Computed values

Calculations on CdHg2ZnTe3S (space group Cm) with PBEsol yield a volume of the unit cell of 483.8 Å³, a number of formula units Z of 2 and a volume per atom of 30.24 Å³.

Calculations on tetragonal Na2CdSnSe4 (space group #82) with MACE-MPA-0 (machine-learned potential) yield a volume of the unit cell of 505.6 Å³ and a number of formula units Z of 2.

Calculations on rhombohedral S with r²SCAN+rVV10 yield a volume of the unit cell (hexagonal axes) of 414.7 Å³, a number of atoms in the cell of 18 and a volume per atom of 23.04 Å³.

With LDA, we obtain for monoclinic ordered Zn0.5Cd0.5Sb2 (space group #7) a volume of the unit cell of 383.3 Å³ and a number of atoms in the cell of 12.

With PBEsol, we obtain for tetragonal MgLaScO4 (space group #107) a volume of the unit cell (Z = 2) of 169.7 Å³.

With PBE, we obtain for rhombohedral CuInO2 (space group #160) a volume of the unit cell (hexagonal axes) of 171.3 Å³ and a number of atoms in the cell of 12.

Calculations on wurtzite AlN (space group P63mc) with PBE yield a volume of the unit cell of 42.69 Å³ and a number of atoms in the cell of 4.

Calculations on trigonal In2GaNAs2 (space group #156) with PBE yield a volume of the unit cell (6 atoms) of 140.5 Å³.

Calculations on tetragonal Ca2MgAsN (space group #123) with SOGGA yield a volume of the unit cell of 93.89 Å³ and a number of formula units Z of 1.

With PET-OMat-S (machine-learned potential), we obtain for stannite Cu2ZnSnS4 a volume of the unit cell of 325.3 Å³ and a number of formula units Z of 2.

Calculations on GeAsSe (space group Pnna) with rev-vdW-DF2 yield a volume of the unit cell of 621.3 Å³, a number of formula units Z of 8 and a volume per atom of 25.89 Å³.

With WC, we obtain for cubic Ba2ZrTiO6 (space group #225) a volume of the unit cell (40 atoms) of 541.3 Å³.

With PET-OMat-S (machine-learned potential), we obtain for trigonal Ti2Nb4CN5 (space group #156) a volume of the unit cell (Z = 1) of 130.1 Å³.

Calculations on rhombohedral La4Hf3O12 (space group #148) with PBEsol yield a volume of the unit cell (hexagonal axes, 57 atoms) of 759.0 Å³ and a volume per atom of 13.32 Å³.

Calculations on tetragonal VGeO4 (space group #82) with r²SCAN+D3(BJ)-ATM yield a volume of the unit cell of 207.3 Å³ and a number of formula units Z of 2.

Calculations on SrLaNiFeO6 (space group R3) with r²SCAN+U yield a volume of the unit cell (hexagonal axes) of 341.7 Å³ and a number of formula units Z of 3.